DFT results

monoclinic HfO2 (space group P21/c), Si on Hf's site next to interstitial F
functional: HSE06
remark: Si_Hf–F_i(+2) can rearrange into a lower defect; Si_Hf–F_i can rearrange into a lower defect; the host may rearrange around Si_Hf–F_i(+2); another spin is within 0.1 eV
net spin moment (charge +2): 1 μB

Ca2PdScO6 (space group P2_1/c)
functional: r2SCAN
theoretical band gap: 0.00 eV

Cu2HgO4 (space group I4_1/a), mercury vacancy (V_{Hg}), at the chemical potentials of the host's decomposition phases
functional: r2SCAN with HSE06 band edges
remark: further charges may be stable
formation energy with Fermi level in mid gap: 3.56 eV

La3Te2S2 (space group C2/m)
functional: r2SCAN+rVV10
states at Fermi level with spin-orbit coupling: 0.43 per eV per atom

alpha-GeSe
functional: HSE06+SOC
undoped Seebeck coefficient (900 K): -418 μV/K

CuC2O2N2H10Cl2 (space group P-1)
functional: r2SCAN+rVV10
percent change of axes for 1 percent of volume (a): 0.35
percent change of axes for 1 percent of volume (b): 0.31
percent change of axes for 1 percent of volume (c): 0.32

Ta2W2Cu (space group I4/mmm)
functional: PBEsol
density of states within about 0.2 eV of the Fermi level: 0.619 states/eV per atom
shear modulus (Hill average): 86.65 GPa
Young's modulus (Hill average): 232.6 GPa
elastic constant C11: 350.1 GPa
elastic constant C12: 218.9 GPa
elastic constant C13: 194.6 GPa

VZn (space group Cmme)
functional: r2SCAN
theoretical band gap: 0.00 eV

LiCuFeO4 (space group Imma)
functional: r2SCAN+U
mean Bader basin volume (Li): 3.2 Å³
mean Bader basin volume (Cu): 8.8 Å³
mean Bader basin volume (Fe): 6.9 Å³
mean Bader basin volume (O): 13.3 Å³

Ca2C2H (space group C2/c)
functional: r2SCAN
unscreened plasma energy of free electrons: 1.72 eV
least unscreened plasma energy over polarisations: 1.56 eV
lowest plasmon: 1.74 eV
width of clear window above plasmon: 0.00 eV
sunlight absorbed by an opaque piece: 73 %
daylight through a 10 nm film: 77 %

KAgO (space group I4/mmm), substitutional nitrogen impurity at the oxygen site (N_{O})
functional: r2SCAN with HSE06 band edges
emission width at 300 K (hole capture at charge -1): 0.35 eV

YAgBi2S5 (space group Cmc21)
functional: HSE06
theoretical band gap: 1.50 eV

Ba2GeBiAs (space group P21/m)
functional: r2SCAN+rVV10
elastic constant (C11): 30.8 GPa
elastic constant (C12): 20.5 GPa
elastic constant (C13): 16.5 GPa
elastic constant (C22): 47.7 GPa
elastic constant (C23): 30.7 GPa
elastic constant (C33): 49.3 GPa

Nb2Mn4Zn3C3 (space group C2/c)
functional: r2SCAN
mean Bader charge (Nb): 1.39 e
mean Bader charge (Mn): 0.74 e
mean Bader charge (Zn): -0.37 e
mean Bader charge (C): -1.54 e

La3FeBi (space group Amm2)
functional: r2SCAN+rVV10
nearest neighbours (Fe–Fe): 2.29 Å
nearest neighbours (La–Fe): 2.47 Å
nearest neighbours (La–Bi): 3.35 Å

Ca4Pt3Cu (space group Pmm2)
functional: r2SCAN
resistivity times mean free path along worst axis: 44.0 ×10⁻¹⁶ Ω m²